DFT results

crystal, space group, functional, result
Sr, Fm-3m, DFT (LDA), unit cell volume 193.9 Å³; number of atoms in the cell 4
rocksalt MgO, -, PBE+D3(BJ), conventional cell volume 76.72 Å³; number of atoms in the cell 8; volume per atom 9.590 Å³
In2AlAs2Sb, No. 44, DFT (PBE), cell volume (Z = 2) 356.2 Å³
wurtzite MgTe, P63mc, r2SCAN+rVV10, volume of the conventional unit cell 133.7 Å³; number of formula units Z 2
SnS, No. 131, SCAN, volume of the conventional unit cell (Z = 2) 105.0 Å³; volume per atom 26.26 Å³
InBi, No. 187, rev-vdW-DF2, unit-cell volume 61.61 Å³; number of atoms in the cell 2
Hf4GaC2As, No. 187, DFT (r2SCAN), unit cell volume 128.2 Å³; number of atoms in the cell 8; volume per atom 16.02 Å³
Ce2NOCl, No. 156, SevenNet-l3i5 (machine-learned potential), volume of the conventional unit cell 98.07 Å³; number of atoms in the cell 5
In2GaAlO6, No. 8, SevenNet-0 (machine-learned potential), unit-cell volume 234.6 Å³; number of atoms in the cell 20; volume per atom 11.73 Å³
ZnInAlTe4, I-4, DFT (PBEsol), unit-cell volume 441.3 Å³; number of formula units Z 2
Ca2LaPt2PdGa3, No. 38, HSE12, unit cell volume (18 atoms) 371.6 Å³; volume per atom 20.65 Å³
In2AlPBi2, I-4m2, DFT (PBEsol), unit-cell volume (Z = 2) 374.8 Å³
In2Ga5P2Sb5, Cm, DFT (PBEsol), unit cell volume 767.4 Å³; number of formula units Z 2
Sr4O3F2, No. 12, PBEsol+D3, cell volume 326.9 Å³; number of atoms in the cell 18; volume per atom 18.16 Å³
fluorite CdF2, -, BEEF-vdW, unit-cell volume (Z = 4) 168.0 Å³; volume per atom 14.00 Å³
ZrNbSi, No. 189, DFT (PBEsol), unit-cell volume 158.7 Å³; number of atoms in the cell 9